First-principles data

According to PBEsol+DMFT, hexagonal InRuMg2 [P63/mmc] has an electronic heat capacity coefficient γ of 4.504 mJ/(mol K²).

According to r2SCAN, tetragonal Pt3Rh [P4/mmm] has a lowest optical phonon at the zone centre (negative if imaginary) of 79.38 cm⁻¹, a mean linear thermal expansion coefficient at 300 K of 8.873 10⁻⁶/K, a mean Grüneisen parameter at 300 K of 2.609, a heat capacity at constant pressure at 300 K of 103.00 J/(mol K) and an entropy at 298.15 K of 158.20 J/(mol K).

According to r2SCAN, rhombohedral SnAlS2 [R-3m] has an energy above hull of 81 meV/atom, a cohesive energy of 4.03 eV/atom, a states at Fermi level of 0.16 per eV per atom, an unenhanced Sommerfeld coefficient of 1.52 mJ/(mol K²), a density of 4.12 g/cm³ and a formation energy with spin-orbit coupling of -0.832 eV/atom.

According to PBEsol+DMFT, orthorhombic Cr4N [Cmmm] (under 2.5 GPa) has an electronic heat capacity coefficient γ of 20.225 mJ/(mol K²).

According to r²SCAN+rVV10, melt-quenched amorphous Zn-In-Sn-W-O (cation ratio Zn:In:Sn:W = 41:28:24:7) (remark: a learned potential made the glass) has a vibrational entropy at 300 K of 2.68 k_B per atom and a zero-point energy of 63.0 meV/atom.

According to r2SCAN, ScMnB4 [Pbam] has an energy above hull of 0.0 meV/atom, a cohesive energy of 6.05 eV/atom, a states at Fermi level of 0.25 per eV per atom, an unenhanced Sommerfeld coefficient of 3.60 mJ/(mol K²) and a density of 4.51 g/cm³.

In experiments on ScB2 (P6/mmm), the Sommerfeld coefficient is 2.199 mJ/(mol K²). At the r2SCAN level, AlB2-type ScB2 [P6/mmm] shows a superconducting gap of 0.016 meV, a London penetration depth of 41 nm, a coherence length of 6600 nm, a Sommerfeld coefficient with phonon enhancement of 2.6 mJ/(K² mol of formula units), a states of both spins at Fermi level of 0.28 per eV per atom and a plasma energy of 5.6 eV.

At the r2SCAN level, trigonal Al2Pt3NiY2 [P3m1] shows an energy above hull of 58 meV/atom, a cohesive energy of 5.73 eV/atom, a states at Fermi level of 0.52 per eV per atom, an unenhanced Sommerfeld coefficient of 9.76 mJ/(mol K²), a density of 10.01 g/cm³ and a formation energy with spin-orbit coupling of -1.071 eV/atom.

According to r²SCAN+U+rVV10, monoclinic MnH6S4O16 [P21/c] has a vibrational entropy (50 K) of 51 J/(mol K), a vibrational entropy (100 K) of 140 J/(mol K), a vibrational entropy (200 K) of 292 J/(mol K), a vibrational entropy (298 K) of 416 J/(mol K), a vibrational entropy (600 K) of 721 J/(mol K) and a vibrational entropy (1000 K) of 1002 J/(mol K).

At the r²SCAN+rVV10 level, amorphous Ge23As9Se68 (remark: a learned potential made the glass) shows a vibrational entropy at 300 K of 4.87 k_B per atom and a zero-point energy of 28.1 meV/atom.

According to r2SCAN, tetragonal Sn2Cu2Sc [I4/mmm] has an energy above hull of 201 meV/atom, a cohesive energy of 3.83 eV/atom, a states at Fermi level of 0.27 per eV per atom, an unenhanced Sommerfeld coefficient of 3.15 mJ/(mol K²), a density of 7.02 g/cm³ and a formation energy with spin-orbit coupling of -0.164 eV/atom.

In the lab, Al3Zr5 (phase not stated) shows a density of 5.392 g/cm³ (X-ray density). At the r2SCAN level, tetragonal Al3Zr5 [I4/mcm] shows an energy above hull of 23 meV/atom, a cohesive energy of 5.33 eV/atom, a states at Fermi level of 0.64 per eV per atom, an unenhanced Sommerfeld coefficient of 12.00 mJ/(mol K²) and a density of 5.38 g/cm³.